First-principles data

We ran r²SCAN+rVV10 on At1 H1 Ra1 (space group P4/nmm, #129) and found that its electron effective mass is 0.45 m_e.
We ran DFT (r2SCAN) on tantalum(IV) oxide (space group Pca2_1, #29) (remark: the magnetic order is undecided) and found that its site magnetic moment (max.) is 0.33 Bohr magnetons, its μ_0M_s is 0.00 T and its spin polarization ratio at the Fermi energy (absolute value) is 0.00 %.
We ran DFT (r2SCAN) on the (211) surface of perovskite-type PrRh3B and found that its surface energy is 2.10 J m-2.
We ran DFT (r2SCAN) on Mg4Pt2Ga3 (space group C2/m) and found that its Pt 5d orbital occupancy per atom is 9.2, its occupied Pt 5d band centre relative to EF is -4.02 eV, its Ga 4s orbital occupancy per atom is 1.4, its occupied Ga 4s band centre relative to EF is -6.74 eV, its Ga 4p orbital occupancy per atom is 2.8 and its occupied Ga 4p band centre relative to EF is -3.28 eV.
We ran r²SCAN+U+rVV10 on Ni2I3Cl (space group C2/m) and found that its energy above the hull (EAH) is 31 meV/atom, its D_calc is 5.19 g cm⁻³ and its ΔHf (incl. SOC) is -0.428 eV per atom.
We ran r²SCAN with HSE06 band edges on a N-for-O substitution (N_{O}) in Ba3 Na1 O6 Ta1 (space group R-3c, #167) (growth conditions giving the lowest defect formation energy) (remark: further charges may be stable) and found that its defect formation energy at the valence band maximum (q = +1) is 0.33 eV, its defect formation energy at the valence band maximum (q = 0) is 1.87 eV and its defect formation energy at the valence band maximum (q = -1) is 4.03 eV.
When a complex of a Sr-for-Zr substitution and a Nb-for-Zr substitution (Sr_{Zr}–Nb_{Zr}) in monoclinic zirconium(IV) oxide is calculated with DFT (r2SCAN) (remark: the host may rearrange around Nb_Zr–Sr_Zr(+2); a lower state of Nb_Zr–Sr_Zr(+2) may be missing; the host may rearrange around Nb_Zr–Sr_Zr(+1)), the ε(+2/+1) − Ev is -0.05 eV.
We ran DFT (r2SCAN) on Na2 O10 Te2 U1 (space group C2/m, #12) and found that its principal component of the electric field gradient at the sodium site is -0.83 ×10²¹ V/m², its asymmetry parameter of the electric field gradient at Na is 0.44, its modulus of the sodium nuclear quadrupole coupling e²Qq/h is 2.07 MHz, its highest NQR transition frequency for Na is 1.07 MHz, its principal component of the electric field gradient at the uranium site is 86.6 ×10²¹ V/m² and its asymmetry parameter of the electric field gradient at U is 0.94.
We ran DFT (r2SCAN) on Co3 Mn1 Zn1 (space group Cmcm, #63) and found that its ρ × λ (worst axis) is 15.7 ×10⁻¹⁶ Ω m² and its spin polarisation of the current is 75 %.
When holes in La2 O6 Sc1 Y1 (space group P2_1/c, #14) is calculated with HSE06 with spin–orbit coupling, the maximum PF/τ at room temperature is 16 ×10¹⁰ W/(m K² s), the maximum PF/τ at 600 K is 22 ×10¹⁰ W/(m K² s) and the maximum PF/τ at 900 K is 23 ×10¹⁰ W/(m K² s).
When S on O's site in beta-Ga2O3 (space group C2/m) is calculated with DFT (r2SCAN) (remark: S_O(+4) may not be converged; the host may rearrange around S_O(+4)), the metastable ε(+4/+3) − Ev is 0.70 eV.
We ran DFT (r2SCAN) on TaPt5 (space group C2/m) and found that its elastic tensor component C11 is 369 GPa, its elastic tensor component C12 is 232 GPa, its elastic tensor component C13 is 197 GPa, its elastic tensor component C22 is 385 GPa, its elastic tensor component C23 is 235 GPa and its elastic tensor component C33 is 388 GPa.